Calculated properties

Crystal  Space group  Method  Result
Br5Cl5Cs2Sn4  Cm  GGA-PBE  conventional cell volume 1150 Å³; number of formula units Z 2
BiSbBr2  C2/m  vdW-DF-cx  volume of the conventional unit cell (16 atoms) 529.4 Å³
AuBiS4  P2/m  SevenNet-l3i5 (machine-learned potential)  cell volume 149.1 Å³; number of atoms in the cell 6
AsGeMgP  I212121  vdW-DF2  conventional cell volume (Z = 4) 407.8 Å³